Crystal; Symmetry; Functional; Result
AuInO2; P63/mmc; DFT (r2SCAN); mean electron effective mass 0.41 m_e
C7H8Cl3N4ORe; No. 2; r2SCAN+rVV10; "hole mass (at 8° from [110]) 4.2 m_e; hole mass (at 18° from [1−10]) 34 m_e"